Simulation summary

At the r²SCAN+U+rVV10 level, C4H8MnN2O6 (space group No. 15) shows a largest spin moment within a sphere of 4.28 μB, a mean spin splitting in the top 1 eV of filled states of 0.006 eV, a mean spin splitting in the bottom 1 eV of empty states of 0.021 eV and a best other order less best altermagnet of 0.9 meV per magnetic atom. According to r²SCAN+U, CaNp4O12 (space group C2/m) has a nearest neighbours (Np–O) of 1.92 Å and a nearest neighbours (Ca–O) of 2.41 Å. According to HSE06, ordered Ga0.5Al1.5O3 (space group No. 141) has a volume of 9.7 Å³ per atom. According to r²SCAN+rVV10, CsKS3 (space group No. 36) has an energy above hull of 0.0 meV/atom, a cohesive energy of 3.18 eV/atom and a density of 2.99 g/cm³.